Calculated properties

1. tetragonal AuFe2Hf3 (P4/mmm, #123): DFT (r2SCAN) Neel temperature 564 K, mean field temperature 726 K, Curie Weiss temperature 617 K
2. SrAg(CO3)2 (C2/c): DFT (r2SCAN) Neel temperature 75 K, mean field temperature 133 K, Curie Weiss temperature -164 K, magnon bandwidth 77 meV, fastest magnon speed 36 km/s, slowest magnon speed 21 km/s
3. V2NiAl (P4/mmm): DFT (r2SCAN) (remark: The state that began with all its spins parallel has lost its moments, and lies 40 meV per spin above this order in r2SCAN, which is far less than parallel spins do in the model. So its spins don't follow the model, and none of these values can be relied on) Neel temperature 226 K, mean field temperature 508 K, Curie Weiss temperature -454 K, magnon bandwidth 202 meV
4. BSCCO-2212 (BSCCO-2212) (Ccc2, #37): DFT (r2SCAN) Neel temperature 242 K, mean field temperature 420 K, Curie Weiss temperature -316 K, magnon bandwidth 581 meV, fastest magnon speed 170 km/s
5. orthorhombic sodium ferrite (Pna2_1, #33): DFT (r2SCAN) Neel temperature 923 K, mean field temperature 1440 K, Curie Weiss temperature -1360 K, magnon bandwidth 163 meV, fastest magnon speed 49 km/s; vs lab value: Néel temperature 723 K (β, orthorhombic)
6. tetragonal CrAlSbO6 (P4_2nm, #102): r²SCAN+U Neel temperature 17 K, mean field temperature 24 K, Curie Weiss temperature 4.9 K, magnon bandwidth 8.8 meV, fastest magnon speed 1.6 km/s
7. Mg14CoMnO16 (P4/mmm): DFT (r2SCAN) Neel temperature 55 K, mean field temperature 178 K, Curie Weiss temperature -165 K, magnon bandwidth 33 meV, fastest magnon speed 14 km/s, slowest magnon speed 3.1 km/s
8. monoclinic NH5FeBP2O9 (P2_1/c, #14): r²SCAN+U Neel temperature 21 K, mean field temperature 43 K, Curie Weiss temperature -56 K, magnon bandwidth 5.1 meV, fastest magnon speed 2.1 km/s, slowest magnon speed 0.86 km/s